At the r2SCAN meta-GGA level, monoclinic barium tantalum nitride Ba2TaN3 in C2/c shows a cell volume V of 973.0 Å³ and a number of atoms in the cell of 48.
At the HSE06+D3(BJ) level, Bi3SbS4Te2 in Pm shows a volume of the conventional unit cell (10 atoms) of 267.9 Å³.
According to r²SCAN+rVV10, Ni3GaAs3 in P3m1 has a unit-cell volume (77 atoms) of 1203 Å³.
At the AM05 level, tetragonal ordered PbTe0.5Se0.5 in P4/mmm shows a unit cell volume (4 atoms) of 115.1 Å³ and a volume per atom of 28.78 Å³.
According to PET-MAD-S 1.6+D3(BJ) (machine-learned potential), orthorhombic PbHg2ZnTe3S in Pmm2 has a volume of the conventional unit cell of 264.9 Å³ and a number of atoms in the cell of 8.
At the PET-OMat-S (machine-learned potential) level, hexagonal vanadium arsenide in P63/mmc shows a unit cell volume (4 atoms) of 61.34 Å³.
According to r2SCAN meta-GGA, Re8OsIr in Amm2 has a unit cell volume (20 atoms) of 290.8 Å³.
At the PET-MAD-S 1.6+D3(BJ) (machine-learned potential) level, rhombohedral lithium calcium magnesium chloride Li2CaMgCl6 in R3 shows a volume of the conventional unit cell (hexagonal axes, 30 atoms) of 633.8 Å³.
At the PET-MAD-S 1.6 (machine-learned potential) level, cubic sodium hexafluoroplatinate in Fm-3m shows a cell volume V of 481.3 Å³ and a number of formula units Z of 4.
At the DFT-LDA level, trigonal InB2N2P in P3m1 shows a cell volume (12 atoms) of 141.4 Å³.
At the r2SCAN meta-GGA level, monoclinic cesium thallium oxide CsTlO2 in C2/m shows a unit-cell volume of 147.3 Å³ and a number of formula units Z of 2.
At the HSE06+D3 level, monoclinic SiSeS in Pm shows a unit cell volume of 338.3 Å³ and a number of formula units Z of 4.
At the EAM (force field) level, orthorhombic Fe7Pd intermetallic in Pmmm shows a cell volume (Z = 1) of 96.32 Å³ and a volume per atom of 12.04 Å³.
According to r2SCAN meta-GGA, Cd3HgTe4 in P-43m has a unit-cell volume of 282.5 Å³ and a number of atoms in the cell of 8.
At the r²SCAN+rVV10 level, YSbO2S in P3m1 shows a unit-cell volume (Z = 1) of 83.46 Å³.
According to GGA-PBEsol, Y2Si in Cmcm has a unit cell volume (Z = 4) of 298.3 Å³ and a volume per atom of 24.86 Å³.
According to r2SCAN meta-GGA, rhombohedral NiCu intermetallic in R-3m has a cell volume V (hexagonal axes, Z = 6) of 131.3 Å³.
At the HSE06 hybrid DFT level, monoclinic Ga5NPAs3 in Cm shows a unit cell volume (Z = 2) of 391.9 Å³.
According to GGA-PBEsol, RuCoGeSi in Pmn21 has a unit-cell volume of 104.2 Å³ and a number of atoms in the cell of 8.
At the GGA-PBEsol level, orthorhombic NiW intermetallic in Pmm2 shows a unit-cell volume of 78.59 Å³ and a number of atoms in the cell of 6.
According to MS-B86bl, orthorhombic MnFeIrSn intermetallic in Pmmm has a conventional cell volume of 59.35 Å³, a number of formula units Z of 1 and a volume per atom of 14.84 Å³.
At the vdW-DF2 level, C15 TaV2 in Fd-3m shows a conventional cell volume (24 atoms) of 380.9 Å³.
According to r²SCAN+SOC, tetragonal PtAg2In intermetallic in I-4m2 has a unit cell volume (Z = 2) of 139.2 Å³.
At the r2SCAN meta-GGA level, monoclinic copper zinc oxide Cu4ZnO3 in C2 shows a unit cell volume of 402.6 Å³ and a number of formula units Z of 4.